| formula | space group | system | theory | remark | result |
|---|---|---|---|---|---|
| PdAuF5 | C2/c, no. 15 | - | DFT (r2SCAN) | - | average volume per atom 15.7 Å3/atom |
| BaPd2Si2 | Cmcm | - | DFT (r2SCAN) | - | electrical resistivity at 300 K 30.0 uOhm cm |
| tetragonal InGaSb2(112) [zincblende (110)]/hexagonal MoTe2(0001) interface | - | - | r²SCAN+rVV10 with HSE06 band edges | - | band offset VBM(InGaSb2) − VBM(MoTe2) 0.687 eV; band offset CBM(InGaSb2) − CBM(MoTe2) -0.409 eV |
| In4NPSbAs | I-4, no. 82 | - | DFT (PBEsol) | - | lowest zone-centre optic mode frequency (negative when imaginary) 51.18 cm⁻¹ |
| ScGaO3 | P6_3cm, no. 185 | 600 K | DFT (r2SCAN) | - | wavenumber below which vibrational modes carry 50% of the heat current 78 cm⁻¹; wavenumber below which vibrational modes carry 90% of the heat current 202 cm⁻¹ |
| Mo3Te2Se2S2 | P3m1, no. 156 | - | HSE06 with spin–orbit coupling | - | Seebeck tensor component S_aa at 300 K without doping 22 μV K⁻¹; Seebeck tensor component S_aa at 600 K without doping 15 μV K⁻¹; Seebeck tensor component S_aa at 900 K without doping 5 μV K⁻¹ |
| orthorhombic-I HfO2 | Pbca, no. 61 | O 1s level, reference: IrO2, in space group 136 | DFT (r2SCAN) | - | binding energy relative to the valence band maximum 527.94 eV; core-level binding energy shift -2.06 eV; initial-state core-level shift -3.71 eV; core-level shift due to final-state effects 1.65 eV |
| HgCd2SeS2 | Cmc2_1, no. 36 | substitutional La impurity at the Hg site | r²SCAN+rVV10 with HSE06 band edges | - | (+/0) donor level above the valence band 1.38 eV; (+/0) donor level below the conduction band 0.01 eV |
| AgMn2GeTe4 | I-42m, no. 121 | - | r²SCAN+rVV10 | - | arithmetic mean of the phonon frequencies 115 cm⁻¹; first-moment Debye temperature 221 K; largest phonon band gap 45 cm⁻¹; phonon zero-point energy E_ZP 21.5 meV/atom; heat capacity per unit mass at constant volume and 298 K 0.241 J/g·K |
| SiTe | P-3m1, no. 164 | - | r²SCAN+rVV10 | - | shortest Si–Te bond length 2.67 Å |
| Na2CeScSe4 | P2/m, no. 10 | - | r²SCAN+rVV10 | - | mean net atomic charge of Na from Bader analysis 0.86 e; mean net atomic charge of Ce from Bader analysis 1.78 e; mean net atomic charge of Sc from Bader analysis 1.83 e; mean net atomic charge of Se from Bader analysis -1.33 e |
| VCu3 | P6_3/mmc, no. 194 | - | LDA (VWN) | not the ground state | mean density of states in a window of roughly ±0.2 eV centred on E_F 0.951 states/eV per atom; degree of spin polarisation around E_F 2.23 %; largest local magnetic moment (spin contribution) 1.154 μ_B |